First-principles data

Calculations on CaBiO(CO3)F (Pcca) with r2SCAN yield a unit-cell volume (Z = 4) of 390.1 Å³.

With HSE06, we obtain for Nb7Ni (Im-3m) a unit-cell volume (Z = 2) of 269.9 Å³.

With optB86b-vdW, we obtain for CaGeS2 (Pm) a unit-cell volume (Z = 1) of 87.88 Å³.

With PET-OMat-S (machine-learned potential), we obtain for Hf4GeSi (I422) a unit-cell volume of 229.0 Å³, a number of formula units Z of 2 and a volume per atom of 19.08 Å³.